Calculated properties

DFT-PBEsol predicts that Cs7RbAs2I2 (Pm) has a conventional cell volume of 665.1 Å³ and a number of atoms in the cell of 12. HSE06+D3 gives rhombohedral potassium hexaiodotellurate(IV) (R-3) a unit cell volume (hexagonal axes, Z = 3) of 1172 Å³ and a volume per atom of 43.42 Å³. DFT-PBEsol predicts that rhombohedral KAgC2N2 (R-3m) has a cell volume (hexagonal axes, Z = 3) of 422.5 Å³. DFT-r2SCAN predicts that monoclinic Ni4CuSi (C2/m) has a conventional cell volume of 127.8 Å³, a number of formula units Z of 2 and a volume per atom of 10.65 Å³. r2SCAN+rVV10 predicts that orthorhombic strontium dihydroxide (Pnma) has a volume of the unit cell of 227.8 Å³ and a number of formula units Z of 4. DFT-PBEsol predicts that monoclinic CaMgAuAl (C2/m) has a unit cell volume of 345.3 Å³ and a number of formula units Z of 4. DFT-r2SCAN predicts that D022 niobium trialuminide has a conventional cell volume of 126.1 Å³ and a number of atoms in the cell of 8. DFT-PBEsol gives hexagonal Hf5Al4 (P6_3/mcm) a cell volume (Z = 2) of 337.5 Å³. DFT-r2SCAN predicts that NaHg2TaF6 (Fm-3m) has a unit-cell volume of 753.2 Å³, a number of atoms in the cell of 40 and a volume per atom of 18.83 Å³. DFT-r2SCAN predicts that rhombohedral TlAl3Te5 (R32) has a cell volume (hexagonal axes, Z = 12) of 3666 Å³. LAK predicts that EuRu4Sb12 (Im-3) has a unit-cell volume of 859.9 Å³ and a number of atoms in the cell of 34. HISS gives rhombohedral magnesium hafnate (R3c) a volume of the conventional unit cell (hexagonal axes, 30 atoms) of 338.4 Å³ and a volume per atom of 11.28 Å³.